DFT results

crystal; symmetry; theory; result
silver indium diselenide; R-3m; DFT-r2SCAN; maximum ρλ over the transport axes 122 ×10⁻¹⁶ Ω m²
Mg2Hf3O8; P4332; DFT-r2SCAN; volume 12.8 Å³/atom